DFT results

| formula | space group | method | current spin polarization [%] |
|---|---|---|---|
| PbUS3 | Pnma | r²SCAN+rVV10 | 100 |